Simulation summary

According to r²SCAN+U, monoclinic Sr2GdMoO6 (space group P21/c) has a vibrational contribution to the free energy at 50 K of 54 meV atom⁻¹, a vibrational contribution to the free energy at 100 K of 51 meV atom⁻¹, a vibrational contribution to the free energy at 200 K of 39 meV atom⁻¹, a vibrational contribution to the free energy at 298 K of 18 meV atom⁻¹, a vibrational contribution to the free energy at 600 K of -85 meV atom⁻¹ and a vibrational contribution to the free energy at 1000 K of -278 meV atom⁻¹.
According to r2SCAN, Li6UO6 (space group R-3m) has a vibrational contribution to the free energy at 50 K of 74 meV atom⁻¹, a vibrational contribution to the free energy at 100 K of 73 meV atom⁻¹, a vibrational contribution to the free energy at 200 K of 67 meV atom⁻¹, a vibrational contribution to the free energy at 298 K of 54 meV atom⁻¹, a vibrational contribution to the free energy at 600 K of -19 meV atom⁻¹ and a vibrational contribution to the free energy at 1000 K of -171 meV atom⁻¹.
At the r²SCAN+U+rVV10 level, tetragonal Cs3CoCl5 (space group I4/mcm) shows a vibrational contribution to the free energy at 50 K of 20 meV atom⁻¹, a vibrational contribution to the free energy at 100 K of 11 meV atom⁻¹, a vibrational contribution to the free energy at 200 K of -20 meV atom⁻¹, a vibrational contribution to the free energy at 298 K of -62 meV atom⁻¹, a vibrational contribution to the free energy at 600 K of -235 meV atom⁻¹ and a vibrational contribution to the free energy at 1000 K of -525 meV atom⁻¹.
At the r2SCAN level, monoclinic AgAuP3 (space group C2/m) shows a vibrational contribution to the free energy at 50 K of 41 meV atom⁻¹, a vibrational contribution to the free energy at 100 K of 36 meV atom⁻¹, a vibrational contribution to the free energy at 200 K of 16 meV atom⁻¹, a vibrational contribution to the free energy at 298 K of -13 meV atom⁻¹, a vibrational contribution to the free energy at 600 K of -142 meV atom⁻¹ and a vibrational contribution to the free energy at 1000 K of -372 meV atom⁻¹.